Calculated properties

We ran DFT-r2SCAN on Ti4IrAl (C2/m) and found that its calculated E$_g$ (with SOC) is 0.00 eV.
When Li$_4$PaU$_3$S$_8$ (R$\bar{3}$m) is calculated with DFT-r2SCAN, the calculated E$_g$ (with SOC) is 0.00 eV.
We ran DFT-r2SCAN on LaPtAu (Imm2) and found that its calculated E$_g$ (with SOC) is 0.00 eV.
When SrCaZr8(PO4)12 (P-1) is calculated with DFT-HSE06, the calculated E$_g$ (with SOC) is 6.29 eV.
We ran DFT-r2SCAN on FePt$_4$ZnGa$_2$ (P4/mmm) and found that its calculated E$_g$ (with SOC) is 0.00 eV.
We ran DFT-r2SCAN on Hf$_3$Ti (P6$_3$/mmc) and found that its calculated E$_g$ (with SOC) is 0.00 eV.
When SrPt2Bi2 (P21/m) is calculated with DFT-HSE06, the calculated E$_g$ (with SOC) is 0.00 eV. When SrPt2Bi2 (CaBe2Ge2 type, P4/nmm) is measured, the band gap is 0 eV (a metal, no gap).
When a statistically disordered mixed crystal of YTa$_{0.5}$Nb$_{0.5}$O$_4$ (C2/c) is calculated with DFT-HSE06, the calculated E$_g$ (with SOC) is 5.30 eV, the calculated lowest direct bandgap is 5.57 eV and the calculated band gap bowing parameter is 0.79 eV.
When MnRuPtZn (F$\bar{4}$3m) is calculated with DFT-r2SCAN, the calculated E$_g$ (with SOC) is 0.00 eV.
We ran DFT-r2SCAN on CaCu$_4$Au (F$\bar{4}$3m) and found that its calculated E$_g$ (with SOC) is 0.00 eV.
We ran DFT-r2SCAN on BaAg$_3$Sn$_2$ (C2/m) and found that its calculated E$_g$ (with SOC) is 0.00 eV.
We ran DFT-HSE06 on Y$_3$SbSe$_2$ (Immm) and found that its calculated E$_g$ (with SOC) is 0.00 eV.
When BaIr$_2$O$_6$ (R3) is calculated with DFT-r2SCAN, the calculated E$_g$ (with SOC) is 0.00 eV.
When Na$_4$PmTb$_3$Te$_8$ (R$\bar{3}$m) is calculated with r2SCAN+rVV10 (remark: 4f levels left out), the calculated E$_g$ (with SOC) is 1.09 eV.
When HfNiC (P$\bar{6}$2m) is calculated with DFT-HSE06, the calculated E$_g$ (with SOC) is 0.00 eV.
When SrAl$_2$Sn$_2$ (P$\bar{3}$m1) is calculated with DFT-r2SCAN, the calculated E$_g$ (with SOC) is 0.00 eV.
When V$_2$FePt$_9$ (P4/mmm) is calculated with DFT-r2SCAN, the calculated E$_g$ (with SOC) is 0.00 eV.
When Sr$_2$Pd$_4$PtSb$_3$ (P$\bar{4}$m2) is calculated with DFT-r2SCAN, the calculated E$_g$ (with SOC) is 0.00 eV.
We ran r2SCAN+rVV10 on K4PaPu3Te8 (R-3m) and found that its calculated E$_g$ (with SOC) is 0.00 eV.
When CaRhSn$_3$ (I4mm) is calculated with DFT-r2SCAN, the calculated E$_g$ (with SOC) is 0.00 eV.
When Zr$_5$IrZn$_4$ (P4/mmm) is calculated with DFT-r2SCAN, the calculated E$_g$ (with SOC) is 0.00 eV.
When Cm6WO12 (R-3) is calculated with DFT-r2SCAN, the calculated E$_g$ (with SOC) is 1.57 eV.
We ran DFT-r2SCAN on YbRhSn (P$\bar{6}$2m) and found that its calculated E$_g$ (with SOC) is 0.00 eV.
When Hf$_2$Rh$_3$In (P4/mmm) is calculated with DFT-r2SCAN, the calculated E$_g$ (with SOC) is 0.00 eV.